DFT results

compound & symmetry & system & theory & remark & result \\
\hline
SrEuO$_{2}$H$_{2}$Br$_{2}$ & Cm, No. 8 & - & r2SCAN & - & E above hull 9 meV atom⁻¹; cohesive energy per atom 4.28 eV/atom; ρ 4.68 g/cm3 \\
Cu2SnP & Pmmn & - & r2SCAN & - & bare conduction-electron plasma energy E$_{p}$ 6.30 eV; minimum unscreened ħω_p over polarizations 5.77 eV; lowest bulk plasmon energy 16.44 eV; LSPR quality factor −ε′/ε″ (λ = 633 nm) 0.89; solar absorptance of an opaque sample 25 %; VLT (10 nm film) 20 % \\
Sn$_{2}$ZrO$_{6}$ & P-31m, No. 162 & conduction electrons & HSE06 + spin-orbit coupling & - & Seebeck coefficient α for a doping density of 1e+18/cm³ at 300 K -373 μV K⁻¹; Seebeck coefficient α for a doping density of 1e+19/cm³ at 300 K -186 μV K⁻¹; Seebeck coefficient α for a doping density of 1e+20/cm³ at 300 K -56 μV K⁻¹; Seebeck coefficient α for a doping density of 1e+21/cm³ at 300 K -68 μV K⁻¹ \\
Ir$_{5}$AuS$_{8}$ & F-43m, No. 216 & - & r2SCAN & - & per-axis rms displacement of Au atoms from equilibrium at 0 K 0.037 angstrom; per-axis rms displacement of Ir atoms from equilibrium at 0 K 0.029 angstrom; per-axis rms displacement of S atoms from equilibrium at 0 K 0.044 angstrom \\
TiMoAl6 & P4/mmm & - & r2SCAN & metallic, and in good metals electrons carry most of the heat & ratio of bulk to shear moduli (K/G) 1.26; longitudinal sound velocity 8.09 km s⁻¹; speed of sound (transverse waves) 5.02 km s⁻¹; mean sound speed 5.54 km s⁻¹; Debye temperature 666 K; κ$_{min}$ 1.6 W/mK \\
Ba(H2S)(SH)2 & Pmc21 & - & r2SCAN+rVV10 & - & Ba 5p orbital occupancy per atom 6.0; VBM-referenced center of mass of the occupied Ba 5p partial DOS -11.24 eV; H 1s orbital occupancy per atom 0.6; VBM-referenced center of mass of the occupied H 1s partial DOS -4.98 eV; S 3p orbital occupancy per atom 4.9; VBM-referenced center of mass of the occupied S 3p partial DOS -1.76 eV \\
Sc3Pt2Zn & P-3m1 & - & r2SCAN & - & bare conduction-electron plasma energy E$_{p}$ 4.92 eV; minimum unscreened ħω_p over polarizations 3.88 eV; lowest bulk plasmon energy 12.78 eV; LSPR quality factor −ε′/ε″ (λ = 633 nm) 0.57; solar absorptance of an opaque sample 41 %; VLT (10 nm film) 49 % \\
barium manganese carbonate (BaMn(CO$_{3}$)$_{2}$) & R-3, No. 148 & (01-12) surface plane, outermost layer O, subsurface C, O, O and BaMn & r2SCAN+U & - & change in distance of the outermost O atoms from the slab midplane on relaxation -1.74 angstrom \\
Bi$_{3}$Pd$_{12}$Zr & P4/mmm, No. 123 & neutral Pd vacancy (site 3 of 5), 32-atom host supercell, chemical potentials taken from the elemental phases & PBEsol & - & formation energy 0.9 eV \\
NiCuYS$_{4}$ & Cm, No. 8 & - & r2SCAN+rVV10 & - & V/N 18 Å^3/atom \\
AlBiTeO$_{6}$ & P-31c, No. 163 & hole carriers & HSE06 + spin-orbit coupling & - & peak thermoelectric power factor per relaxation time at 600 K 32 ×10¹⁰ W/(m K² s); peak thermoelectric power factor per relaxation time at 900 K 52 ×10¹⁰ W/(m K² s) \\
Ca4ZnO5 & I4 & - & r2SCAN & - & Fröhlich α (electrons) 2.22; binding energy of the electron polaron 138 meV; polaron effective mass m*$_{p}$ (electron) 0.68 m₀; effective longitudinal optical phonon frequency 60 meV \\